compound, space group, method, resistivity–mean free path product along the worst axis [×10⁻¹⁶ Ω m²]
Sr2NiAs2, "C2/m, No. 12", DFT (r2SCAN), 130
Ca3Pd7Al2, "R-3m, No. 166", DFT (r2SCAN), 26.4
Sr4PdGa3, "Pmm2, No. 25", DFT (r2SCAN), 54.3
Ta3Nb2W4, "C2/m, No. 12", DFT (r2SCAN), 10.1